Computed values

## HfSSe (Cm, monoclinic), 2D sheet, 1L
PET-OMat-S+D3(BJ) (machine-learned potential) results
cleaving energy: 0.4 J/m²

## SnHfS₂Se₂ (Pm, monoclinic), 2D sheet, 2-layer-thick film
PBE+D3(BJ) results
cleaving energy: 0.4 J/m²